Calculated properties

Calculations on a HfGe/Si(100) stack with r2SCAN with HSE06 band edges yield an n-type Schottky barrier of 0.34 eV and a p-type Schottky barrier of 0.78 eV.
With r2SCAN with HSE06 band edges, we obtain for a NiAs/4H-SiC(000-1) stack (remark: this method failed its lab check) an n-type Schottky barrier of 1.44 eV and a p-type Schottky barrier of 1.69 eV.
With r2SCAN with HSE06 band edges, we obtain for an AuAl2/AlGaAs2(001) stack (remark: this method failed a lab check: a barrier's change between two contacts on one III–V crystal; this method failed a lab check: a barrier's change between two nitrides or other such compounds on Si or Ge) an n-type Schottky barrier of 1.13 eV and a p-type Schottky barrier of 0.61 eV.
With r2SCAN with HSE06 band edges, we obtain for a CuAl/SiGe(100) stack (remark: this method failed its lab check) an n-type Schottky barrier of 0.68 eV and a p-type Schottky barrier of 0.35 eV.
With r2SCAN with HSE06 band edges, we obtain for Zr5Si3 on Ge(110) an n-type Schottky barrier of 0.489 eV and a p-type Schottky barrier of 0.164 eV.
With r2SCAN with HSE06 band edges, we obtain for PtZn on AlP(001) (remark: this method failed its lab check) an n-type Schottky barrier of 0.65 eV and a p-type Schottky barrier of 1.61 eV.
With r2SCAN+rVV10 with HSE06 band edges, we obtain for the monoclinic TaAs2(100)/rhombohedral LaAlO3(11-20) contact (remark: this method failed a lab check: a barrier's change between two metals on one substrate) an n-type Schottky barrier of 1.74 eV and a p-type Schottky barrier of 3.50 eV.
With r2SCAN with HSE06 band edges, we obtain for a RuSb/ZnO(0001) stack (remark: this method failed its lab check) an n-type Schottky barrier of -0.16 eV and a p-type Schottky barrier of 2.65 eV.
Calculations on a TiSb/Ge(110) stack with r2SCAN with HSE06 band edges (remark: this method failed its lab check) yield an n-type Schottky barrier of 0.53 eV.
Calculations on a-TiO2/InAs with r2SCAN with hybrid band edges (remark: a learned potential made the glass; this method failed its lab check) yield a conduction-band offset ΔEc (insulator relative to the semiconductor) of 1.914 eV and a valence-band offset ΔEv (barrier for holes) of 2.511 eV.
Calculations on a Ru/InGaP2(110) stack with r2SCAN with HSE06 band edges (remark: this method failed a lab check: a barrier's change between two contacts on one III–V crystal; this method failed a lab check: a barrier's change between two nitrides or other such compounds on Si or Ge) yield an n-type Schottky barrier of 0.51 eV and a p-type Schottky barrier of 1.23 eV.
Calculations on Cmcm Y3Ge4(001) on P-3m1 MgO2H2(0001) with r2SCAN+rVV10 with HSE06 band edges (remark: this method failed a lab check: a barrier's change between two metals on one substrate) yield an n-type Schottky barrier of 1.34 eV and a p-type Schottky barrier of 5.20 eV.
Calculations on the tetragonal WSi2(110)/hexagonal K3Sb(0001) contact with r2SCAN+rVV10 with HSE06 band edges (remark: this method failed a lab check: a barrier's change between two metals on one substrate) yield an n-type Schottky barrier of -0.06 eV and a p-type Schottky barrier of 0.93 eV.
Calculations on the cubic SrPd2(100)/tetragonal SnO(001) contact with r2SCAN+rVV10 with HSE06 band edges (remark: this method failed a lab check: a barrier's change between two metals on one substrate) yield an n-type Schottky barrier of -0.27 eV and a p-type Schottky barrier of 0.51 eV.
Calculations on a Nb/InAs(110) stack with r2SCAN with HSE06 band edges (remark: this method failed a lab check: a barrier's change between two contacts on one III–V crystal; this method failed a lab check: a barrier's change between two nitrides or other such compounds on Si or Ge) yield an n-type Schottky barrier of -0.27 eV and a p-type Schottky barrier of 0.52 eV.
With r2SCAN with HSE06 band edges, we obtain for a RhSb/CdSe(000-1) stack (remark: this method failed its lab check) an n-type Schottky barrier of 0.33 eV and a p-type Schottky barrier of 1.09 eV.
With r2SCAN+rVV10 with HSE06 band edges, we obtain for the cubic Co2MnSi(110)/cubic Cu3NbSe4(110) contact (remark: this method failed a lab check: a barrier's change between two metals on one substrate) an n-type Schottky barrier of 0.95 eV and a p-type Schottky barrier of 1.20 eV.
With r2SCAN with HSE06 band edges, we obtain for NbB2 on CdSe(000-1) (remark: this method failed a lab check: a barrier's change between two contacts on one III–V crystal; this method failed a lab check: a barrier's change between two nitrides or other such compounds on Si or Ge) an n-type Schottky barrier of 0.12 eV and a p-type Schottky barrier of 1.29 eV.
With r2SCAN+rVV10 with HSE06 band edges, we obtain for the hexagonal V2AlC(0001)/tetragonal MgGeAs2(001) contact (remark: this method failed a lab check: a barrier's change between two metals on one substrate) an n-type Schottky barrier of 1.20 eV and a p-type Schottky barrier of 0.311 eV.
Calculations on W(110) on AlF3(01−12) (rhombohedral trifluoride structure) with r2SCAN+rVV10 with HSE06 band edges yield an n-type Schottky barrier of 2.33 eV.
Calculations on the cubic Cu(100)/orthorhombic SiSe2(110) contact with r2SCAN+rVV10 with HSE06 band edges (remark: this method failed a lab check: a barrier's change between two metals on one substrate) yield an n-type Schottky barrier of 0.372 eV and a p-type Schottky barrier of 2.28 eV.
With r2SCAN with hybrid band edges, we obtain for a-Al0.6Zr0.4O1.7/GaN (remark: a learned potential made the glass; this method failed a lab check: barrier for electrons) a conduction-band offset ΔEc (insulator relative to the semiconductor) of 2.249 eV.
With r2SCAN with HSE06 band edges, we obtain for a Nb2AlC/GaP(100) stack (remark: this method failed its lab check) an n-type Schottky barrier of 0.98 eV and a p-type Schottky barrier of 1.25 eV.
With r2SCAN+rVV10 with HSE06 band edges, we obtain for Fddd TiSi2(111) on P63/m LaBr3(10-10) (remark: this method failed a lab check: a barrier's change between two metals on one substrate) an n-type Schottky barrier of 1.48 eV and a p-type Schottky barrier of 2.93 eV.
With r2SCAN+rVV10 with HSE06 band edges, we obtain for the cubic NbN(100)/tetragonal AlGaAs2(112) [zincblende (110)] contact (remark: this method failed a lab check: a barrier's change between two metals on one substrate) an n-type Schottky barrier of 1.10 eV and a p-type Schottky barrier of 0.65 eV.
With r2SCAN+rVV10 with HSE06 band edges, we obtain for the TiSe2–single-layer PtSe2 interface (remark: this method failed a lab check: a barrier's change between two contacts, against spectra) an n-type Schottky barrier of 1.23 eV and a p-type Schottky barrier of 0.507 eV.
Calculations on the hexagonal Ti(0001)/trigonal Mg4Ta2O9(0001) contact with r2SCAN+rVV10 with HSE06 band edges (remark: this method failed a lab check: a barrier's change between two metals on one substrate) yield an n-type Schottky barrier of 0.33 eV and a p-type Schottky barrier of 5.56 eV.
Calculations on an IrGe/Si(100) stack with r2SCAN with HSE06 band edges yield an n-type Schottky barrier of 0.82 eV and a p-type Schottky barrier of 0.30 eV.
With r2SCAN with HSE06 band edges, we obtain for a Ca5Sb3/α-Ga2O3(0001) stack (remark: this method failed its lab check) an n-type Schottky barrier of 0.63 eV and a p-type Schottky barrier of 3.99 eV.
Calculations on ErSb on GaN(0001) with r2SCAN with HSE06 band edges (remark: this method failed its lab check; 4f levels left out) yield an n-type Schottky barrier of 0.61 eV and a p-type Schottky barrier of 2.54 eV.
With r2SCAN+rVV10 with HSE06 band edges, we obtain for the orthorhombic Cr3C2(100)/hexagonal Al5C3N(0001) contact (remark: this method failed a lab check: a barrier's change between two metals on one substrate) an n-type Schottky barrier of 0.575 eV and a p-type Schottky barrier of 1.73 eV.
With r2SCAN+rVV10 with HSE06 band edges, we obtain for Fm-3m Pt(100) on P4/nbm BaAl2Te4(100) (remark: this method failed a lab check: a barrier's change between two metals on one substrate) an n-type Schottky barrier of 0.987 eV and a p-type Schottky barrier of 1.03 eV.